DFT results

| Compound | Symmetry | Case | Theory | Work of adhesion to Cu(111) by r2SCAN+rVV10 [J/m²] | Wetting ratio with Cu(111) by r2SCAN+rVV10 | Energy of the interface with Cu(111) by r2SCAN+rVV10 [J/m²] |
|---|---|---|---|---|---|---|
| zirconium tantalum boride ZrTaB4 | P6/mmm | partner: Cu(111) | r²SCAN+rVV10 | 3.24 | 0.87 | 1.22 |